Compound & Space group & Theory & Remark & Result \\
\hline
Ta₃MoO₈ & I4/mmm & SevenNet-l3i5 (machine-learned potential) & doubtful: the cell's symmetry or starting geometry may have kept it from a lower structure & unit cell volume 255.7 Å³; number of atoms in the cell 24 \\
HfZr3CN3 & R3m & DFT-r2SCAN & - & unit cell volume (hexagonal axes, Z = 3) 292.7 Å³ \\
PF3 & Ama2 & HSE06+D3 & - & unit cell volume (16 atoms) 291.7 Å³ \\
Ba2UMnO6 & Fm-3m & DFT-PBEsol & - & unit cell volume (40 atoms) 583.3 Å³ \\
Zr₂FeRh & Cmmm & MACE-MPA-0 (machine-learned potential) & - & unit cell volume (Z = 4) 272.4 Å³; volume per atom 17.02 Å³ \\
PbSn₂S₃ & Immm & DFT (LDA) & - & unit cell volume 285.1 Å³; number of atoms in the cell 12 \\
PbHg₆S₇ & R3m & PET-OMat-S (machine-learned potential) & - & unit cell volume (hexagonal axes, Z = 3) 1183 Å³ \\
GaAl2BP4 & Pm & DFT-PBE & - & unit cell volume 146.9 Å³; number of atoms in the cell 8 \\